LiBPO4F in Cc by an optimally tuned hybrid => calculated VBM–CBM gap 11.42 eV
rock-salt strontium selenide, ε_[001] = +1.5%, uniaxial by HSE06 => calculated VBM–CBM gap 3.04 eV [experiment: unstrained SrSe (NaCl type, Fm-3m): band gap 3.81 eV (single crystal, 2 K, indirect, X conduction band to Gamma valence band)]
CuSe2Cl in P21/c by HSE06 => calculated VBM–CBM gap 1.55 eV [experiment: optical gap 1.6 eV (single crystal, 298 K, spectral reflectance)]
Y2ScInN4 in C2/m, ε_[001] = +2.4%, uniaxial by r2SCAN => calculated VBM–CBM gap 1.29 eV
CuAu-ordered InGaP2 in P-4m2 by HSE06@PBE => calculated VBM–CBM gap 1.74 eV [experiment: InGaP2 (phase not stated): band gap 1.8 eV]
LiCeON in P4/nmm by HSE06 => calculated VBM–CBM gap 2.21 eV
strontium magnesium tungstate in P21/c by r2SCAN => calculated VBM–CBM gap 3.47 eV [experiment: Sr2MgWO6 (phase not stated): optical gap 3.6 eV (absorption onset, approximate)]
AcRhSi in P4/nmm by r2SCAN => calculated VBM–CBM gap 0.00 eV